Calculated properties

Task: estimate the DFT (r2SCAN) result for the full-Heusler Co₂VSn(110) surface (Co₂VSn termination above Co₂VSn).
Answer: direction-averaged surface stress (tensile positive) 3.5 N/m

Task: estimate the PBEsol+DMFT result for tetragonal YNiHgSi₂ [I4̄m2].
Answer: largest persistent d-electron local moment in the paramagnet 0.026 Bohr magnetons, max. instantaneous d moment 0.940 Bohr magnetons and mass enhancement m*/m 1.107

Task: estimate the r²SCANh result for tetragonal In₃GaSb₄ [I4̄2m] (remark: doubtful: it includes the strain energy of another functional's geometry).
Answer: energy relative to the P4̄m2 ordering -5.033 meV atom⁻¹

Q: What does HSE06+D3 give for tetragonal SrSiAs₂ [I4̄2d]?
A: The cell volume per atom is 23.9 Å^3/atom.

Task: estimate the DFT (r2SCAN) result for tetragonal Ru₄InSn₆ [I4̄2m].
Answer: mean Ru Bader volume 19.5 Å³, mean In Bader volume 22.5 Å³ and mean Sn Bader volume 21.5 Å³

Task: estimate the DFT (r2SCAN) result for tetragonal KSb₄F₁₃ [I4̄] (remark: signs depend on the cell's orientation).
Answer: piezoelectric charge coefficient d14 -14.0 pC/N, piezoelectric charge coefficient d15 -27.3 pC/N, piezoelectric charge coefficient d31 -17.0 pC/N and piezoelectric charge coefficient d36 33.4 pC/N

Task: estimate the r²SCAN+U result for tetragonal ScGeMoO₆ [P4₂nm] (temperature: 300 K).
Answer: 50% quantile of the κL-weighted phonon frequency distribution 91 cm^-1 and 90% quantile of the κL-weighted phonon frequency distribution 240 cm^-1

Q: What does DFT (r2SCAN) give for monoclinic Ta₂Ga₃Al [C2/m]?
A: The ratio of absorption cross-section to particle volume for a small sphere suspended in water at wavelengths of 400 to 700 nm is 10 μm²/μm³ and the ratio of absorption cross-section to particle volume for a small sphere suspended in water at wavelengths of 700 to 1350 nm is 4.2 μm²/μm³.

Q: What does DFT (r2SCAN) give for cubic CrMn₂Ru [Fm3̄m]?
A: The formation energy is -0.15 eV per atom.

Q: What does DFT (r2SCAN) give for rhombohedral Y₄Rh₉Si₅ [R3̄m]?
A: The ratio of absorption cross-section to particle volume for a small sphere suspended in water at wavelengths of 400 to 700 nm is 20 μm²/μm³ and the ratio of absorption cross-section to particle volume for a small sphere suspended in water at wavelengths of 700 to 1350 nm is 3.5 μm²/μm³.

Q: What does r²SCAN + spin-orbit coupling give for monoclinic VNi₂Pt₂ [C2/m]?
A: The magnetization due to electron spin is 0.14 T.

Q: What does r²SCAN+rVV10 give for orthorhombic BaCuScTe₃ [Cmcm]?
A: The shear modulus of elasticity is 25.7 GPa, the modulus of elasticity is 64.7 GPa, the ν is 0.26, the mass density is 6.01 g/cm^3, the inverse volume compressibility is 44.9 GPa and the universal anisotropy index (5G_V/GR + KV/KR − 6) is 0.63.

Q: What does r²SCAN + spin-orbit coupling give for NaNbOCl4 [C2]?
A: The r²SCAN bandgap including SOC is 2.69 eV.

Task: estimate the DFT (r2SCAN) result for a small electron polaron in triclinic Sr₂BiV₃O₁₁ [P1̄].
Answer: polaron stabilization energy 0.73 eV, depth of the level below the bottom of the conduction band 1.74 eV, energy cost of the lattice distortion 1.01 eV and hopping barrier 0.31 eV

Task: estimate the DFT (r2SCAN) result for the tetragonal Zr₄GeP(112) surface [P4/mcc] (Zr termination above Zr₂GeP).
Answer: E_surf 1.90 J m-2

Task: estimate the DFT (r2SCAN) result for the monoclinic PdAu₆In₂(100) surface [C2/m] (8.9 Å thick film).
Answer: E_surf 0.89 J m-2

Q: What does r²SCAN+U give for monoclinic Ni₃O₂(BO₃) [P2/m]?
A: The density of states at the Fermi level is 0.26 per eV per atom.

Q: What does DFT (r2SCAN) give for tetragonal Ho₄NiB₁₄ [P4/mnc]?
A: The shear modulus of elasticity is 165 GPa, the modulus of elasticity is 386 GPa, the ν is 0.17, the mass density is 7.49 g/cm^3, the inverse volume compressibility is 193 GPa and the universal anisotropy index (5G_V/GR + KV/KR − 6) is 0.08.

Task: estimate the DFT (r2SCAN) result for orthorhombic Sc₂Rh₂Al [Immm].
Answer: Rh–Al nearest-neighbor distance 2.49 angstrom and Sc–Rh nearest-neighbor distance 2.74 angstrom

Q: What does r²SCAN+rVV10 give for triclinic Na₂CuHgCl₆ [P1]?
A: The electron effective mass at 13° from the b axis is 7.8 m_0 and the electron effective mass along a direction 19° from [011̄] is 37 m_0.

Q: What does DFT (r2SCAN) give for hexagonal K₃NdSi₂O₇ [P6₃/mcm]?
A: The valence-band separation Ev1 − Ev2 is 0.00 eV.

Task: estimate the DFT (r2SCAN) result for the cubic Fe₁₃Ge₃(210) surface [Pm3̄m].
Answer: E_surf 2.02 J m-2

Q: What does r²SCAN+D4 give for the (001) surface of Sc4Se3SCl4 [P21/m]?
A: The E_surf is 0.10 J m-2.

Task: estimate the DFT (r2SCAN) result for trigonal Y₃N₂S [P3̄m1].
Answer: worst-axis ρ0λ 79.9 ×10⁻¹⁶ Ω m²

Task: estimate the DFT (r2SCAN) result for monoclinic Ag₅Al₃ [C2/m].
Answer: plasma frequency 6.7 eV, ⟨v_F²⟩^(1/2) 1.09 ×10⁶ m/s, sum of the spin-up and spin-down DOS at the Fermi energy 0.24 per eV per atom, λe-ph 0.28, λtr 0.29 and energy below which phonons contribute 50% of the transport coupling constant λtr 12 meV

Q: What does GFN1-xTB (tight binding) give for AlB4NP4 [R3m]?
A: The cell volume per atom is 12.5 Å^3/atom.

Task: estimate the r²SCAN shifted to the HSE06 gap result for monoclinic Ca₂AgNpO₆ [C2/m].
Answer: computed absorption onset energy minus bandgap 0.00 eV, direct absorption edge (α = 10 μm⁻¹) 1.89 eV and ideal solar cell efficiency for a 0.5 μm thick absorber with direct absorption only 15.6 %

Task: estimate the r²SCAN+rVV10 result for Ia-3 Gd2O3(110) on R3c LiTaO3(11-20).
Answer: work per unit area to separate the interface into two free surfaces 2.10 J m-2 and shortest interfacial contact distance 1.91 angstrom

Q: What does r²SCAN+rVV10 give for Ag2TeSe [Cm]?
A: The interband ε2 at 0.5 eV is 9.4, the interband ε2 at 0.75 eV is 5.4, the interband ε2 at 1 eV is 5.4, the interband ε2 at 1.25 eV is 5.8, the interband ε2 at 1.5 eV is 6.7 and the interband ε2 at 2 eV is 7.2.

Task: estimate the revPBE+D3 result for HoIr [Pm-3m] (remark: 4f moments left out).
Answer: net magnetization 0.00 μB per atom

Q: What does r²SCAN + spin-orbit coupling give for conduction electrons in spinel ZnSc₂S₄ (remark: The undoped crystal's own electrons and holes change the coefficient by 10 μV/K or more up to 10¹⁸ per cm³ at 900 K, and the second set's often at heavier doping and lower temperature too. Those values hang on the gap, and on giving electrons and holes the same relaxation time. r2SCAN usually makes a gap too narrow. HSE06 gives these bands a gap of 1.53 eV)?
A: The maximum power factor divided by relaxation time at room temperature is 2.2 ×10¹⁰ W/(m K² s), the maximum power factor divided by relaxation time at 600 K is 6.0 ×10¹⁰ W/(m K² s) and the maximum power factor divided by relaxation time at 900 K is 11 ×10¹⁰ W/(m K² s).

Q: What does EAM (force field) give for orthorhombic Ni₅Cu₃ [Cmmm]?
A: The Hill-averaged shear modulus GH is 78.62 GPa, the Hill-averaged Young's modulus is 202.6 GPa, the ν (Hill average) is 0.288, the longitudinal wave velocity of the polycrystalline aggregate is 5.435 km s⁻¹, the polycrystalline transverse sound velocity is 2.964 km s⁻¹ and the Debye characteristic temperature from elastic data is 439.5 K.